formula  space group  system  method  result
In4NP3  P3m1  -  r2SCAN meta-GGA  G_VRH 33.29 GPa; Hill-averaged Young's modulus 87.10 GPa; C11 119.2 GPa; C12 55.46 GPa; C13 45.85 GPa; C33 150.4 GPa
CuCaF4  I4/mcm  for T = 600 K  r2SCAN meta-GGA  median phonon MFP for thermal transport 12 nm; median heat-carrier speed 2.9 km s⁻¹; τ_median of heat-conducting phonons 3.7 ps